Calculations on tetragonal Nb₂S [No. 129] with r²SCAN+rVV10 yield a volume of the unit cell of 104.3 Å³ and a number of atoms in the cell of 6. With MACE-MPA-0 (machine-learned potential), we obtain for tetragonal LaScOS₂ [No. 129] a volume of the unit cell (10 atoms) of 205.5 Å³. Calculations on cubic SiGe [No. 225] with revPBE yield a volume of the unit cell of 149.3 Å³ and a number of formula units Z of 4. Calculations on monoclinic V₂O [No. 12] with DFT (r2SCAN) yield a volume of the unit cell (Z = 2) of 64.74 Å³ and a volume per atom of 10.79 Å³. With rVV10, we obtain for rhombohedral C₄Cl₃CoO₄Ge [No. 146] a volume of the unit cell (hexagonal axes) of 742.2 Å³, a number of atoms in the cell of 39 and a volume per atom of 19.03 Å³. With DFT-PBEsol, we obtain for tetragonal Sr₃Zn [No. 123] a volume of the unit cell (4 atoms) of 157.3 Å³ and a volume per atom of 39.33 Å³. With DFT (r2SCAN), we obtain for cubic Ba₂YTaO₆ a volume of the unit cell (Z = 4) of 605.2 Å³. With DFT (r2SCAN), we obtain for Sr2YAu2 [P4/mbm] a volume of the unit cell (Z = 2) of 297.7 Å³. With DFT-PBEsol, we obtain for orthorhombic MoSiO₄ [No. 65] a volume of the unit cell (12 atoms) of 111.6 Å³. Calculations on rhombohedral Zr₂CuAl₃ [No. 166] with DFT (r2SCAN) yield a volume of the unit cell (hexagonal axes, 18 atoms) of 304.4 Å³. With rVV10, we obtain for monoclinic C₅H₄Br₂OS₂ [No. 15] a volume of the unit cell of 823.1 Å³, a number of atoms in the cell of 56 and a volume per atom of 14.70 Å³. Calculations on ZrPd3 [Pm-3m] with PET-OMat-S (machine-learned potential) yield a volume of the unit cell (Z = 1) of 65.25 Å³. With DFT (r2SCAN), we obtain for rhombohedral V₆CrGe [No. 148] a volume of the unit cell (hexagonal axes) of 312.9 Å³ and a number of atoms in the cell of 24. Calculations on Cd2SSe [R-3m] with vdW-DF-cx yield a volume of the unit cell (hexagonal axes, 12 atoms) of 255.4 Å³. With DFT-PBE, we obtain for tetragonal MoAl₂ [No. 139] a volume of the unit cell of 92.85 Å³, a number of formula units Z of 2 and a volume per atom of 15.48 Å³. With DFT (r2SCAN), we obtain for tetragonal RhPtAl₂ [No. 123] a volume of the unit cell (4 atoms) of 55.24 Å³. Calculations on tetragonal PtAu₂Cu₄ [No. 139] with rMS-RPBEl yield a volume of the unit cell (14 atoms) of 210.3 Å³ and a volume per atom of 15.02 Å³. Calculations on orthorhombic FrTl₂NbSe₂S₂ [No. 42] with mBEEF yield a volume of the unit cell of 1131 Å³, a number of atoms in the cell of 32 and a volume per atom of 35.33 Å³. Calculations on TaTe2 [Pa-3] with PET-OMat-S (machine-learned potential) yield a volume of the unit cell of 329.4 Å³, a number of formula units Z of 4 and a volume per atom of 27.45 Å³. With DFT (r2SCAN), we obtain for Ag2F5 [P4/m] a volume of the unit cell (7 atoms) of 129.7 Å³. Calculations on trigonal SrAs₂O₆ [No. 162] with DFT-PBE yield a volume of the unit cell (9 atoms) of 117.0 Å³ and a volume per atom of 13.00 Å³. With HSE06+D3, we obtain for CsLu2BiSe6 [Cm] a volume of the unit cell of 572.2 Å³, a number of atoms in the cell of 20 and a volume per atom of 28.61 Å³. With r²SCAN+rVV10, we obtain for triclinic C₁₁H₁₁N₃S₂ [No. 2] a volume of the unit cell of 542.2 Å³, a number of atoms in the cell of 54 and a volume per atom of 10.04 Å³. Calculations on tetragonal TaVS₅ [No. 107] with DFT-PBE yield a volume of the unit cell (Z = 2) of 445.5 Å³.